Calculated properties

r2SCAN+SOC run on ZnNi₉Fe₂ [P4/mmm, tetragonal] finished: magnetic anisotropy energy = -0.022 meV per magnetic atom, spin magnetisation = 1.05 T
r2SCAN+SOC run on Zn₄Ni₁₅Co [P4/mmm, tetragonal] finished: magnetic anisotropy energy = 0.015 meV per magnetic atom, magnetic hardness parameter = 0.89, bound on the energy product = 57 kJ/m³, spin magnetisation = 0.53 T
r2SCAN+SOC run on VSe₂ [C2/m, monoclinic] finished: magnetic anisotropy energy = 0.11 meV per magnetic atom, magnetic hardness parameter = 2.83, bound on the energy product = 8 kJ/m³, spin magnetisation = 0.20 T
r2SCAN+SOC run on C₁₄H₃₂B₂MnO₁₈ [P1̄, triclinic] finished: magnetic anisotropy energy = 0.0062 meV per magnetic atom, spin magnetisation = 0.10 T